Nb3Br8 (space group R-3m) by r2SCAN+D3 -> cell volume (hexagonal axes) 1705 Å³, number of atoms in the cell 66, volume per atom 25.83 Å³
Ti5O (space group C2/c) by r2SCAN -> unit-cell volume 356.9 Å³, number of atoms in the cell 24
intermetallic Sr$_2$Pt$_3$Zn$_6$ (space group P$\bar{6}$2m) by PBEsol -> cell volume (11 atoms) 210.8 Å³, volume per atom 19.16 Å³
PtNiO4 (space group C2/m) by r2SCAN+D3(BJ) -> cell volume 128.5 Å³, number of atoms in the cell 12
intermetallic MnTaMoIr (space group P4$_2$/mmc) by PET-OMat-S (machine-learned potential) -> unit cell volume (Z = 2) 122.8 Å³
platinum zinc antimonide (Pt$_6$ZnSb) (space group Fm$\bar{3}$m) by SG4 -> unit cell volume 490.8 Å³, number of atoms in the cell 32
LiV4O5 (space group Pm) by r2SCAN+U -> volume of the unit cell 191.2 Å³, number of atoms in the cell 20, volume per atom 9.560 Å³
scandium cobalt oxide (Sc$_6$CoO$_{12}$) (space group R$\bar{3}$) by PBEsol -> unit cell volume (hexagonal axes, 57 atoms) 611.4 Å³, volume per atom 10.73 Å³
C2 Li2 Na1 O6 (space group P$\bar{1}$) by r2SCAN -> unit cell volume (11 atoms) 121.0 Å³, volume per atom 11.00 Å³
scandium indium nitride (ScIn$_2$N$_3$) (space group Imm2) by PET-OMat-S (machine-learned potential) -> unit cell volume 187.5 Å³, number of formula units Z 2
cobalt hafnium tin oxide (Co$_2$HfSnO$_6$) (space group Ibca) by r2SCAN+U+rVV10 -> unit cell volume 928.0 Å³, number of formula units Z 8, volume per atom 11.60 Å³
ScHf2Zn3 (space group P4/mmm) by r2SCAN -> cell volume 107.2 Å³, number of atoms in the cell 6
Mg4Rh8AlSi3 (space group Pm-3m) by HSE06 -> volume of the conventional unit cell 210.8 Å³, number of formula units Z 1, volume per atom 13.18 Å³
Mg2Zn2S3Te (space group Pmmm) by rev-vdW-DF2 -> cell volume V 152.4 Å³, number of atoms in the cell 8
cadmium zinc telluride (Cd$_5$ZnTe$_6$) (space group P3m1) by PET-OMat-S (machine-learned potential) -> cell volume 422.6 Å³, number of formula units Z 1
niobium tungsten aluminum carbide (Nb$_3$WAl$_2$C$_2$) (space group P3m1) by PET-MAD-S 1.6 (machine-learned potential) -> cell volume V 113.6 Å³, number of formula units Z 1
Al1 As4 B3 (space group R3m) by AM05 -> cell volume (hexagonal axes) 376.8 Å³, number of formula units Z 3
yttrium scandium arsenide (Y$_4$ScAs$_5$) (space group I4/m) by r2SCAN -> volume of the unit cell (Z = 2) 478.0 Å³
magnesium rhodium cobalt carbide (MgRh$_2$CoC) (space group P4/mmm) by LDA (remark: doubtful) -> conventional cell volume (5 atoms) 59.46 Å³
Cu2 Ge1 Hf2 Sb2 Si1 (space group P$\bar{4}$m2) by PBEsol -> volume of the unit cell 142.0 Å³, number of formula units Z 1
barium calcium yttrium oxide (Ba$_2$Ca$_3$Y$_4$O$_{11}$) (space group C2/m) by PBE -> unit cell volume 622.8 Å³, number of formula units Z 2
tantalum vanadium carbide (TaVC$_2$) (space group Pmmn) by LDA -> conventional cell volume 77.98 Å³, number of atoms in the cell 8, volume per atom 9.747 Å³
lacunar spinel GaTa$_4$Se$_8$ by r2SCAN -> cell volume 1138 Å³, number of formula units Z 4
intermetallic FeCo (space group Cmmm) by r2SCAN -> conventional cell volume 136.4 Å³, number of formula units Z 6
Ge1 Mg4 Se5 (space group I4/m) by TPSS -> unit-cell volume (Z = 2) 421.8 Å³
S3 Se1 V1 W1 (space group P3m1) by PBE+D3(BJ) -> cell volume 105.8 Å³, number of formula units Z 1, volume per atom 17.63 Å³
magnesium cadmium telluride (Mg$_4$CdTe$_5$) (space group I$\bar{4}$) by HSE06 -> volume of the unit cell 681.0 Å³, number of formula units Z 2
tin platinum selenide (SnPtSe$_4$) (space group C2/m) by vdW-DF -> unit cell volume (Z = 2) 334.1 Å³
Al1 Ga5 P4 Sb2 (space group Pmm2) by SCAN+rVV10 -> cell volume 271.8 Å³, number of atoms in the cell 12, volume per atom 22.65 Å³
perovskite RbUO$_3$ by PBE -> unit-cell volume 82.90 Å³, number of atoms in the cell 5
As3 B4 In4 Sb5 (space group Pmm2) by PBEsol -> volume of the unit cell 373.9 Å³, number of atoms in the cell 16, volume per atom 23.37 Å³
potassium yttrium ruthenium hydride (KYRuH$_6$) (space group F$\bar{4}$3m) by PBEsol -> unit cell volume (Z = 4) 376.4 Å³